Calculated properties

compound; symmetry; theory; result
Co-Ir compound Co₃Ir₇; #12; DFT (r2SCAN); "unit cell volume 267.2 Å³; number of formula units Z 2"
platinum nickel silicide PtNiSi; #216; DFT (LDA); "unit cell volume 160.7 Å³; number of formula units Z 4"
uranium beryllium carbide UBe₁₆C₉; #166; DFT (r2SCAN); "unit cell volume (hexagonal axes) 569.4 Å³; number of formula units Z 3"
Sn₂GeSiN₄; #121; DFT (r2SCAN); "unit cell volume 214.4 Å³; number of atoms in the cell 16"
BaAgPSe₃; #11; DFT (r2SCAN); "unit cell volume 304.0 Å³; number of formula units Z 2"
copper vanadium sulfide Cu₃VS₃; #194; r2SCAN+rVV10; unit cell volume (Z = 2) 232.7 Å³
half-Heusler TaCoSn; F-43m; DFT (r2SCAN); unit cell volume (12 atoms) 207.7 Å³
Ti-Sn compound Ti₃Sn; #63; DFT (r2SCAN); unit cell volume (16 atoms) 285.3 Å³
ZnBAsO₅; #152; MACE-MPA-0 (machine-learned potential); "unit cell volume 256.2 Å³; number of atoms in the cell 24; volume per atom 10.67 Å³"
Rh-Pt compound Rh₃Pt; #221; PET-MAD-S 1.6 (machine-learned potential); unit cell volume (4 atoms) 56.53 Å³
hafnium palladium arsenide HfPdAs; #189; DFT (r2SCAN); "unit cell volume 152.8 Å³; number of atoms in the cell 9; volume per atom 16.98 Å³"
Ga4P2AsSb; R3m; GFN1-xTB (tight binding); "unit cell volume (hexagonal axes) 584.3 Å³; number of formula units Z 3; volume per atom 24.34 Å³"
MoSi2-type Ti₂Pd; #139; DFT (r2SCAN); "unit cell volume 95.58 Å³; number of atoms in the cell 6; volume per atom 15.93 Å³"
tungsten cobalt nickel silicide W₂CoNiSi₂; #166; SevenNet-l3i5 (machine-learned potential); "unit cell volume (hexagonal axes) 263.5 Å³; number of atoms in the cell 18; volume per atom 14.64 Å³"
Ca-Pt-Au compound Ca₆Pt₂Au; #162; DFT-PBEsol; "unit cell volume (9 atoms) 282.9 Å³; volume per atom 31.43 Å³"
SrAlB2O6; R-3; DFT (r2SCAN); "unit cell volume (hexagonal axes) 325.5 Å³; number of formula units Z 3"
Ru-Cu-Al compound RuCuAl; #107; DFT (r2SCAN); "unit cell volume 77.62 Å³; number of atoms in the cell 6"
NaPrO2; I41/amd; DFT (r2SCAN); unit cell volume (Z = 4) 253.6 Å³
GaAl3N2P2; P3m1; DFT (r2SCAN); unit cell volume (8 atoms) 122.4 Å³
ordered Hf₀.₅Zr₀.₅O₂; #14; MACE-MPA-0+D3(BJ) (machine-learned potential); "unit cell volume 154.3 Å³; number of atoms in the cell 12; volume per atom 12.86 Å³"
beta-SrCN₂; #166; r2SCAN-L; "unit cell volume (hexagonal axes) 205.3 Å³; number of formula units Z 3"
hafnium platinum telluride HfPt₂Te₆; #12; PBE+D3(BJ); "unit cell volume (Z = 2) 475.9 Å³; volume per atom 26.44 Å³"
spinel CdIn2O4; Fd-3m; SevenNet-0 (machine-learned potential); unit cell volume (56 atoms) 812.0 Å³
PtAg3Cu4; Pmm2; PET-OMat-S (machine-learned potential); "unit cell volume (8 atoms) 116.4 Å³; volume per atom 14.55 Å³"